vdW-DF-cx predicts that RuNiAl2 [Cmmm] has a unit cell volume (16 atoms) of 201.2 Å³ and a volume per atom of 12.57 Å³.
GGA-PBEsol gives ε-zirconium(II) hydride [I4/mmm] a unit cell volume of 53.71 Å³ and a number of atoms in the cell of 6.
OFR2 gives Sr2Pd4ZnSi3 [P-4m2] a unit cell volume (Z = 1) of 184.7 Å³.
LDA predicts that CsRbK4Br6 [C2/m] has a unit cell volume (Z = 2) of 822.0 Å³.
r2SCAN+rVV10 gives Mn(SH)Br [P3m1] a unit cell volume (Z = 1) of 78.76 Å³.
r2SCAN+rVV10 gives ZnGaSi2P4 [C2] a unit cell volume (64 atoms) of 1209 Å³.
HSE gives Al2HfO5 [Cmcm] a unit cell volume (32 atoms) of 353.5 Å³.
GGA-PBEsol gives WAu2 [Cmcm] a unit cell volume of 195.9 Å³ and a number of formula units Z of 4.
r2SCAN+U gives Fe2WO6 [Pbcn] a unit cell volume of 381.2 Å³ and a number of formula units Z of 4.
GGA-PBE predicts that La2ThN3 [I4/mmm] has a unit cell volume (Z = 2) of 217.9 Å³ and a volume per atom of 18.16 Å³.
GGA-PBEsol predicts that δ-AuSn [P63/mmc] has a unit cell volume of 90.06 Å³ and a number of formula units Z of 2.
r²SCAN predicts that Ga2O (digallium monoxide) [Pca21] has a unit cell volume of 1168 Å³ and a number of atoms in the cell of 72.